Calculated properties

DFT-HSE06 run on Al17O21N3 [P1], C_N, crystallographic site 1a located at 0.48, 0.24, 0.51 finished: transition level above valence band (+3/+2) = 0.25 eV, transition level below conduction band (+3/+2) = 5.62 eV, transition level above valence band (+2/+1) = 1.17 eV, transition level below conduction band (+2/+1) = 4.70 eV, transition level above valence band (+1/0) = 1.46 eV, transition level below conduction band (+1/0) = 4.41 eV
r2SCAN with HSE06 band edges run on Bi3In4S10 [P-1], N_S, 2i site at (0.37, 0.52, 0.9) finished: transition level above valence band (+3/-1) = 0.55 eV, transition level below conduction band (+3/-1) = 1.03 eV
DFT-HSE06 run on wurtzite-stannite Cu2ZnGeS4 [Pmn2_1], H_i finished: transition level above valence band (+1/-1) = 1.09 eV, transition level below conduction band (+1/-1) = 0.69 eV
DFT-HSE06 run on monoclinic ZrO2 [P21/c], Ga on Zr's site next to Hf on Zr's site (remark: the host may rearrange around Ga_Zr–Hf_Zr(+1)) finished: transition level above valence band (+1/0) = 0.47 eV, transition level below conduction band (+1/0) = 4.74 eV
r2SCAN with HSE06 band edges run on InAl7N8 [Cm], Al_i finished: transition level above valence band (+1/0) = 4.47 eV, transition level below conduction band (+1/0) = 0.06 eV
DFT-HSE06 run on beta-Si3N4 [P6_3/m], Ge_Si-Ge_Si associate finished: transition level above valence band (0/-2) = 4.66 eV, transition level below conduction band (0/-2) = 1.11 eV
r2SCAN+rVV10 with HSE06 band edges run on AgZnGaTe3 [Cm], Ga on Zn's site finished: transition level above valence band (+1/0) = 0.96 eV, transition level below conduction band (+1/0) = 0.01 eV
DFT-r2SCAN run on Sc0.4O0.6 glass, electrons trapped by the film itself, ⟨…⟩ over sites (remark: the same calculation in HSE06 failed its lab check; a learned potential made the glass) finished: transition level above valence band (0/-1) = 4.07 eV, transition level above valence band (-1/-2) = 4.38 eV, transition level above valence band (0/-2) = 4.22 eV
r2SCAN with HSE06 band edges run on SrY2O4 [Cmcm], interstitial H finished: transition level above valence band (+1/-1) = 3.97 eV, transition level below conduction band (+1/-1) = 0.73 eV
r2SCAN with HSE06 band edges run on CoGeTe [Pbca], O_Te finished: transition level above valence band (+1/0) = 0.06 eV, transition level below conduction band (+1/0) = 0.74 eV, transition level above valence band (0/-1) = 0.39 eV, transition level below conduction band (0/-1) = 0.40 eV
r2SCAN with HSE06 band edges run on In3GaP4 [P-43m], Mg_In finished: transition level above valence band (0/-1) = 0.05 eV, transition level below conduction band (0/-1) = 1.52 eV
r2SCAN with HSE06 band edges run on inverse spinel Mg2SnO4 [Imma], Al on Mg's site, site 4c at 0.25 0.25 0.25 finished: transition level above valence band (+1/0) = 4.41 eV, transition level below conduction band (+1/0) = 0.07 eV
r2SCAN with HSE06 band edges run on Ag2Mo2O7 [P-1], Cd on Ag's site, site 2i at 0.23 0.73 0.54 (remark: further charges may be stable) finished: transition level above valence band (+1/0) = 2.42 eV, transition level below conduction band (+1/0) = 0.66 eV
r2SCAN with HSE06 band edges run on CaAl4S7 [Pmn2_1], Li_Ca finished: transition level above valence band (0/-1) = 1.25 eV, transition level below conduction band (0/-1) = 3.27 eV
r2SCAN with HSE06 band edges run on Ca5ZnO6 [C2/m], Ni_Zn finished: transition level above valence band (+2/+1) = 1.11 eV, transition level below conduction band (+2/+1) = 4.03 eV, transition level above valence band (+1/0) = 1.21 eV, transition level below conduction band (+1/0) = 3.93 eV, transition level above valence band (0/-1) = 4.25 eV, transition level below conduction band (0/-1) = 0.89 eV
DFT-HSE06 run on ferroelectric orthorhombic HfO2, Y_Hf-Y_Hf associate (remark: the host may rearrange around Y_Hf–Y_Hf(+1)) finished: transition level above valence band (+1/0) = 0.50 eV, transition level below conduction band (+1/0) = 5.58 eV
r2SCAN+rVV10 with HSE06 band edges run on NaDySe2 [R-3m], V_Se (remark: further charges may be stable; 4f levels left out) finished: transition level above valence band (+2/+1) = 1.47 eV, transition level below conduction band (+2/+1) = 1.14 eV, transition level above valence band (+1/0) = 2.29 eV, transition level below conduction band (+1/0) = 0.33 eV
r2SCAN with HSE06 band edges run on CdZn3O4 [Pmn2_1], Cd_i (remark: further charges may be stable) finished: transition level above valence band (+2/+1) = 1.89 eV, transition level below conduction band (+2/+1) = 0.09 eV, transition level above valence band (+1/0) = 1.96 eV, transition level below conduction band (+1/0) = 0.02 eV
r2SCAN+rVV10 with HSE06 band edges run on CsCuS4 [P2_12_12_1], P_S, crystallographic site 4a located at 0.15, 0.36, 0.85 finished: transition level above valence band (+1/0) = 0.71 eV, transition level below conduction band (+1/0) = 2.13 eV, transition level above valence band (0/-1) = 1.53 eV, transition level below conduction band (0/-1) = 1.32 eV
DFT-HSE06 run on HgBeSe2 [I-42d], V_Hg (remark: further charges may be stable) finished: transition level above valence band (+2/0) = 0.46 eV, transition level below conduction band (+2/0) = 1.40 eV, transition level above valence band (0/-2) = 0.58 eV, transition level below conduction band (0/-2) = 1.28 eV
DD-RSH-CAM run on BiCuOSe [P4/nmm], V_Cu finished: transition level above valence band (0/-1) = 0.00 eV, transition level below conduction band (0/-1) = 1.26 eV
DFT-HSE06 run on Mg3HgSe4 [P-43m], V_Se (remark: further charges may be stable) finished: transition level above valence band (+2/0) = 1.37 eV, transition level below conduction band (+2/0) = 0.96 eV
r2SCAN with HSE06 band edges run on Sr2Bi2O2S3 [C2/m], V_Sr finished: transition level above valence band (+4/-2) = 0.66 eV, transition level below conduction band (+4/-2) = 1.41 eV
r2SCAN with HSE06 band edges run on Sr2In2O5 [C2/m], La_Sr finished: transition level above valence band (+1/0) = 3.01 eV, transition level below conduction band (+1/0) = 0.02 eV
r2SCAN with HSE06 band edges run on tetragonal perovskite BaTiO3, W_Ti (remark: further charges may be stable; By its imaginary polar vibration the perfect crystal would distort at 0 K, and these numbers are for the undistorted form) finished: transition level above valence band (+2/+1) = 3.08 eV
DFT-HSE06 run on In2(CN2)3 [R-3c], interstitial N (remark: further charges may be stable) finished: transition level above valence band (+3/+2) = 0.42 eV, transition level below conduction band (+3/+2) = 2.95 eV, transition level above valence band (+2/+1) = 0.98 eV, transition level below conduction band (+2/+1) = 2.38 eV, transition level above valence band (+1/0) = 1.01 eV, transition level below conduction band (+1/0) = 2.36 eV
r2SCAN+rVV10 with HSE06 band edges run on BaGa2As2 [P2_1/c], S_As, 4e Wyckoff site, (x, y, z) = (0.29, 0.11, 0.97) (remark: further charges may be stable) finished: transition level above valence band (+1/-1) = 1.25 eV, transition level below conduction band (+1/-1) = 0.48 eV
r2SCAN with HSE06 band edges run on RbZn4(BO3)3 [P2/c], F_O, 4g (0.04, 0.25, 0.89) (remark: further charges may be stable) finished: transition level above valence band (+1/-1) = 3.84 eV, transition level below conduction band (+1/-1) = 0.93 eV
DFT-HSE06 run on CdZnTe2 [Cm], Te_Cd, crystallographic site 2a located at 0.24, 0, 0.74 (remark: further charges may be stable) finished: transition level above valence band (+2/+1) = 0.10 eV, transition level below conduction band (+2/+1) = 1.73 eV, transition level above valence band (+1/0) = 0.39 eV, transition level below conduction band (+1/0) = 1.44 eV, transition level above valence band (0/-2) = 1.47 eV, transition level below conduction band (0/-2) = 0.36 eV
DFT-HSE06 run on chalcopyrite CdSnAs2 [I-42d], O_As finished: transition level above valence band (+1/0) = 0.28 eV, transition level below conduction band (+1/0) = 0.00 eV
r2SCAN with HSE06 band edges run on MgCdO2 [Cm], Li_Cd, crystallographic site 2a located at 0.75, 0, 0.23 finished: transition level above valence band (0/-1) = 1.04 eV, transition level below conduction band (0/-1) = 1.38 eV
DD-RSH-CAM run on Sc2GeTe4 [C2/m], Zr_Sc finished: transition level above valence band (+1/0) = 0.76 eV, transition level below conduction band (+1/0) = 0.00 eV